Calculated properties

delafossite copper aluminum oxide in R-3m was studied in rev-vdW-DF2, where its unit cell volume (hexagonal axes) equals 121.0 Å³ and its number of formula units Z equals 3.

CoNiSi4 in I4_1/amd was studied in MACE-MPA-0 (machine-learned potential), where its unit cell volume equals 315.3 Å³ and its number of atoms in the cell equals 24.

Within r²SCAN, Ta5Ge3 in P4mm is found to have a unit cell volume (8 atoms) of 135.4 Å³.

La6GeTe3S2 in C2/m was studied in HSE06, where its unit cell volume equals 727.9 Å³ and its number of formula units Z equals 2.

Mo2SiGe3 in C2 was studied in MACE-MPA-0 (machine-learned potential), where its unit cell volume equals 179.3 Å³ and its number of formula units Z equals 2.

Ba2Au3Sn in Imm2 was studied in r²SCAN, where its unit cell volume equals 365.6 Å³ and its number of formula units Z equals 2.

YAu2Si2 in I4/mmm was studied in PBEsol, where its unit cell volume (10 atoms) equals 180.0 Å³.

Within PET-MAD-S 1.6 (machine-learned potential), HfNbZr2S8 in C222 is found to have a unit cell volume (24 atoms) of 542.5 Å³.

Within PET-OMAD-S (machine-learned potential), Mg4S3Te in R3m is found to have a unit cell volume (hexagonal axes) of 598.2 Å³ and a number of formula units Z of 3.

Within PET-OMat-S (machine-learned potential), Mo3Cd in Pm-3n is found to have a unit cell volume of 132.8 Å³ and a number of formula units Z of 2.

ScGeSb in P4/nmm was studied in r²SCAN, where its unit cell volume (6 atoms) equals 128.8 Å³.

Within r2SCAN+U, CdFeO2 in C2/m is found to have a unit cell volume of 93.52 Å³, a number of formula units Z of 2 and a volume per atom of 11.69 Å³.

Within r2SCAN+U+rVV10, BeMn2Si2O7 in P-42_1m is found to have a unit cell volume (24 atoms) of 250.3 Å³.

Within vdW-DF3-opt2, BiICl2 in P-1 is found to have a unit cell volume (8 atoms) of 282.2 Å³.

Within PBE, lithium disulfide (LiS) in P-62m is found to have a unit cell volume of 203.3 Å³ and a number of atoms in the cell of 12.

Within SevenNet-0 (machine-learned potential), Ag8In3Sn in Imm2 is found to have a unit cell volume (Z = 2) of 475.8 Å³ and a volume per atom of 19.82 Å³.

Within revTPSS, HfCdZn in P4/nmm is found to have a unit cell volume (6 atoms) of 110.1 Å³.

Within HSE06, NaY(PO4)F in C2/m is found to have a unit cell volume (32 atoms) of 386.2 Å³ and a volume per atom of 12.07 Å³.

Within r2SCANh, K2TiTe3 in Cmc2_1 is found to have a unit cell volume (24 atoms) of 904.1 Å³.

HfTiAg2 in P4mm was studied in PET-OMAD-S (machine-learned potential), where its unit cell volume equals 70.55 Å³ and its number of formula units Z equals 1.

KTl2AlF6 in Fm-3m was studied in r2SCAN+rVV10, where its unit cell volume equals 634.0 Å³ and its number of formula units Z equals 4.

Within SevenNet-l3i5 (machine-learned potential), LaYAl6 in P-6m2 is found to have a unit cell volume of 168.4 Å³, a number of formula units Z of 1 and a volume per atom of 21.05 Å³.

Within GAM, In2GaAl2Sb5 in R3m is found to have a unit cell volume (hexagonal axes) of 1018 Å³ and a number of formula units Z of 3.

Within r2SCAN+rVV10, NaF in Cmcm is found to have a unit cell volume (144 atoms) of 2000 Å³.